At the r2SCAN meta-GGA level, PdCuAu in I4mm shows an ε_2^inter(3 eV) of 9.1 and an ε_2^inter(5 eV) of 4.8. According to r2SCAN meta-GGA, ErAs in Fm3̄m has an ε_2^inter(0.5 eV) of 1.9, an ε_2^inter(0.75 eV) of 0.36, an ε_2^inter(1 eV) of 4.6, an ε_2^inter(1.25 eV) of 10, an ε_2^inter(1.5 eV) of 13 and an ε_2^inter(2 eV) of 11. According to r2SCAN meta-GGA, Li2MgTl in Fm-3m has an ε_2^inter(0.5 eV) of 25, an ε_2^inter(0.75 eV) of 13, an ε_2^inter(1 eV) of 12, an ε_2^inter(1.25 eV) of 13, an ε_2^inter(1.5 eV) of 19 and an ε_2^inter(2 eV) of 29. At the r2SCAN meta-GGA level, Ca₂Ni₄ZnSn₃ in P4̄m2 shows an ε_2^inter(3 eV) of 7.4 and an ε_2^inter(5 eV) of 5.8. At the r2SCAN meta-GGA level, LaCrAl₅ in P4/mmm shows an ε_2^inter(3 eV) of 13 and an ε_2^inter(5 eV) of 7.8. According to r2SCAN meta-GGA, Yb₃Ag₂ in P4/mbm has an ε_2^inter(0.5 eV) of 85, an ε_2^inter(0.75 eV) of 61, an ε_2^inter(1 eV) of 48, an ε_2^inter(1.25 eV) of 36, an ε_2^inter(1.5 eV) of 27 and an ε_2^inter(2 eV) of 13. At the r2SCAN meta-GGA level, W₆AlGe in Pm3̄ shows an ε_2^inter(0.5 eV) of 45, an ε_2^inter(0.75 eV) of 48, an ε_2^inter(1 eV) of 35, an ε_2^inter(1.25 eV) of 18, an ε_2^inter(1.5 eV) of 16 and an ε_2^inter(2 eV) of 29. According to r2SCAN meta-GGA, Y₂Ru₂Al in C2/c has an ε_2^inter(0.5 eV) of 54, an ε_2^inter(0.75 eV) of 31, an ε_2^inter(1 eV) of 37, an ε_2^inter(1.25 eV) of 33, an ε_2^inter(1.5 eV) of 28 and an ε_2^inter(2 eV) of 23.